Calculated properties

ordered Ta0.25Nb1.75N3 (Pm) was studied in DFT (PBEsol), where its unit cell volume equals 196.2 Å³ and its number of atoms in the cell equals 20.

Cs2H2Te (C2/c) was studied in r2SCAN meta-GGA, where its volume of the conventional unit cell (20 atoms) equals 713.8 Å³ and its volume per atom equals 35.69 Å³.

Sn2YN3 (I4/mmm) was studied in MS0, where its volume of the unit cell (Z = 2) equals 172.9 Å³.

Zn4Mo (Im-3m) was studied in DFT-LDA, where its cell volume V equals 191.9 Å³ and its number of formula units Z equals 2.

Within PBE+D3(BJ), Sb2S3 (C2/m) is found to have a volume of the unit cell of 476.7 Å³ and a number of atoms in the cell of 20.

Within MACE-MPA-0 (machine-learned potential), Si2CSn (R3m) is found to have a cell volume (hexagonal axes) of 220.4 Å³ and a number of formula units Z of 3.

Within DFT (PBEsol), CrNbN2 (P4/mmm) is found to have a cell volume V (4 atoms) of 38.64 Å³.

AgCaNaO2 (I4mm) was studied in LAK, where its cell volume equals 152.2 Å³ and its number of formula units Z equals 2.

Zn6MgSe7 (R3m) was studied in DFT (PBE), where its cell volume (hexagonal axes) equals 1010 Å³, its number of atoms in the cell equals 42 and its volume per atom equals 24.05 Å³.

TaOsIrZn (F-43m) was studied in DFT (PBE), where its volume of the unit cell equals 241.9 Å³, its number of atoms in the cell equals 16 and its volume per atom equals 15.12 Å³.

beta-SnF2 (P212121) was studied in rev-vdW-DF2, where its unit cell volume equals 210.8 Å³ and its number of formula units Z equals 4.

Within PET-OMat-S (machine-learned potential), ZnAu2Cl4 (I-42m) is found to have a unit-cell volume (Z = 2) of 404.2 Å³ and a volume per atom of 28.87 Å³.